We ran r2SCAN on YSi [Pnma] and found that its mean net atomic charge of Y from Bader analysis is 1.50 e and its mean net atomic charge of Si from Bader analysis is -1.50 e.

When Ge6SSeTe4 [P3m1] is calculated with rVV10, the lowest zone-center optical phonon frequency (negative if imaginary) is 28.16 1/cm.